Computed values

* hexagonal Au2 In3 Y3 (P-62m, #189): r2SCAN electrons per atom (filled shells, Y 4d) 2.1, band centre from the Fermi level (filled shells, Y 4d) -2.51 eV, electrons per atom (filled shells, Au 5d) 9.5, band centre from the Fermi level (filled shells, Au 5d) -5.36 eV, electrons per atom (filled shells, In 5s) 1.2, band centre from the Fermi level (filled shells, In 5s) -5.70 eV
* ScCu2Zn9 (I41/amd): r2SCAN reflectance (450 nm) 61 %, reflectance (550 nm) 58 %, reflectance (633 nm) 62 %, reflectance (650 nm) 62 %
* Fe6Al2B (Fm-3m): r2SCAN largest atomic moment 2.43 μB, magnetisation 1.59 T, size of the spin polarisation at Fermi level 62 %, lead of parallel spins over the best other order 103 meV per magnetic atom
* Pt3B (P2221), Al substituting for B, 1 in 8: PBEsol density of states within about 0.4 eV of the Fermi level 0.495 states/eV per atom
* monoclinic Ag6 Al1 (C2/m, #12): r2SCAN (remark: without LO-TO splitting) top optical phonon 199 cm-1
* cubic beryllium polonide (BePo) (F-43m, #216): HSE06+D3 theoretical band gap 2.1 eV
* cubic Nb2 Ta1 Ti1 (Fm-3m, #225), lattice parameters set to TiTaMo2 values: PET-OMAD-S (machine-learned potential) lowest optical phonon at the zone centre (negative if imaginary) 150.2 cm⁻¹
* chalcopyrite AgGaS2 (I-42d), Si on Ga's site, in the growth that favours it most: r2SCAN with HSE06 band edges formation energy with Fermi level in mid gap 0.38 eV
* tetragonal Al2 Pt9 Zr1 (P4/mmm, #123): r2SCAN resistivity times mean free path along worst axis 18.9 ×10⁻¹⁶ Ω m²
* trigonal samarium trihydride (SmH3) (P-3c1, #165): r2SCAN (remark: has imaginary modes) most imaginary phonon frequency -173 cm-1
* tetragonal Ba1 Fe2 O6 Sr2 (I4/mmm, #139), absolute temperature 600 K: r2SCAN+U lattice thermal conductivity within one 100 nm grain (a) 2.2 W/(m K), lattice thermal conductivity within one 100 nm grain (b) 2.2 W/(m K), lattice thermal conductivity within one 100 nm grain (c) 1.6 W/(m K)
* NbIBr3 (Immm): HSE06 theoretical least direct gap 1.71 eV, theoretical band gap with spin-orbit coupling 1.59 eV, theoretical least direct gap with spin-orbit coupling 1.59 eV
* InAlS2 (Cc): PBEsol mean distance from the S site to its 2 nearest neighbours 2.255 Å
* SrGeAs2 (I-42d): r2SCAN with spin–orbit coupling valence spin splitting 0.00 meV, valence spin splitting coefficient α 0.15 eV Å, conduction spin splitting 24 meV
* monoclinic Mn1 S6 Ta2 (C2/m, #12): r2SCAN (remark: With all its spins parallel, the crystal lies 29 meV per spin above this order in r2SCAN+rVV10, which is far less than in the model. So its spins don't follow the model, and none of these values can be relied on) Curie Weiss temperature -422 K
* InGa3O6 (Cm): r2SCAN Frohlich binding (hole) 310 meV, Frohlich binding (electron) 83 meV
* orthorhombic Bi1 Ga1 O4 Sr1 (Cmcm, #63), free holes: HSE06 with spin–orbit coupling highest power factor over relaxation time (with a coefficient of at least 100 microvolt per K, 300 K) 32 ×10¹⁰ W/(m K² s)
* monoclinic Au1 Ba1 Sc1 Te3 (C2/m, #12): r2SCAN+rVV10 field gradient Vzz (Ba) 4.37 ×10²¹ V/m², field gradient's asymmetry (Ba) 0.55, quadrupole coupling size (Ba) 24.9 MHz, highest NQR line (Ba) 13.1 MHz, field gradient Vzz (Sc) 1.75 ×10²¹ V/m², field gradient's asymmetry (Sc) 0.24
* delta-tungsten(VI) oxide, F dopant on an O site, Wyckoff position 2i (0.28, 0.26, 0.73), at the chemical potential limit that most favours the defect: r2SCAN with HSE06 band edges (remark: further charges may be stable) formation energy with Fermi level at valence band top (charge +1) -2.87 eV
* rhombohedral BTO, under 10 GPa pressure: r2SCAN (remark: doubtful: two programs disagree under PBEsol) lowest optical phonon at the zone centre (negative if imaginary) 54.05 cm⁻¹
* K3(SeO4)F (I4/mcm), interstitial H: DD-RSH-CAM transition level above valence band (+1/-1) 6.31 eV, transition level below conduction band (+1/-1) 3.29 eV
* tetragonal Bi1 C1 Mg1 Y2 (P4/mmm, #123): r2SCAN unscreened plasma energy of free electrons 3.56 eV, least unscreened plasma energy over polarisations 3.39 eV, lowest plasmon 11.95 eV, sunlight absorbed by an opaque piece 57 %, daylight through a 10 nm film 34 %, width of hyperbolic range 0.00 eV
* orthorhombic Al1 F5 In2 (Cmcm, #63): r2SCAN+rVV10 gap slope with pressure -203 meV/GPa, theoretical gap slope with log volume 2.65 eV, theoretical least direct gap slope with log volume 2.61 eV, hydrostatic bulk modulus 13.0 GPa
* orthorhombic Hf3 O10 Sr4 (Cmce, #64): r2SCAN mean electron mass 0.87 m_e